DFT results

Formula, Space group, Theory, Result
monoclinic lutetium orthotantalate, "P2/c, monoclinic", PET-MAD-S 1.6 (machine-learned potential), cell volume V (Z = 2) 141.7 Å³; volume per atom 11.81 Å³
CaHfS3, P3m1, LDA, cell volume V 102.7 Å³; number of atoms in the cell 5
monoclinic K2Cu2Cl3Br3, "Cm, monoclinic", PBEsol, cell volume V 496.1 Å³; number of formula units Z 2
trigonal Ca2H3Br, "P-3m1, trigonal", r2SCAN, cell volume V 89.82 Å³; number of atoms in the cell 6; volume per atom 14.97 Å³
fluorite cadmium difluoride, "Fm-3m, cubic", r2SCAN, cell volume V (Z = 4) 156.5 Å³; volume per atom 13.04 Å³
tetragonal KAg3Cl4, "I-42m, tetragonal", r2SCAN+rVV10, cell volume V (Z = 2) 378.7 Å³; volume per atom 23.67 Å³
CsCl-type caesium auride, -, r2SCAN, cell volume V 78.06 Å³; number of formula units Z 1
HfZr2TiSe8, R3m, revTPSS, cell volume V (hexagonal axes) 757.5 Å³; number of formula units Z 3